Simulation summary

According to r²SCAN, BaAl(BO3)F2 (space group P-62c) (at 600 K) has a cubic anharmonicity of the forces at classical thermal amplitudes as a percentage of the harmonic term of 20, a percentage contribution of four-phonon processes to the scattering of heat-carrying phonons of 20 and a Wigner coherence term as a percentage of total κL of 22.